Calculated properties

Ag7Zn2Ga3 in P2/m; DFT-r2SCAN; EFG tensor eigenvalue Vzz for Zn -3.52 ×10²¹ V/m²; ηQ(Zn) 0.24; Zn quadrupolar coupling constant CQ (absolute value) 10.4 MHz; Zn NQR frequency ν_NQR (highest line) 3.08 MHz
C3H2F3N in P2_12_12_1; r2SCAN+rVV10; EFG tensor eigenvalue Vzz for N 1.40 ×10²¹ V/m²; ηQ(N) 0.20; N quadrupolar coupling constant CQ (absolute value) 0.691 MHz; N NQR frequency ν_NQR (highest line) 0.553 MHz